{"formula": "YInCu2Sn2S6", "sg": "C2", "xc": "r²SCAN", "volume of the conventional unit cell [Å³]": 516.5, "number of formula units Z": 2}
{"formula": "Ca2HfO4", "sg": "I4/mmm", "xc": "SevenNet-0 (machine-learned potential)", "unit cell volume [Å³]": 202.6, "number of atoms in the cell": 14, "volume per atom [Å³]": 14.47}
{"formula": "Ge2N2O", "sg": "Cmc21", "xc": "PET-OMat-S (machine-learned potential)", "unit cell volume (20 atoms) [Å³]": 285.8, "volume per atom [Å³]": 14.29}
{"formula": "BaSrZrTiO6", "sg": "Pmm2", "xc": "MACE-MPA-0 (machine-learned potential)", "unit cell volume (10 atoms) [Å³]": 141.1}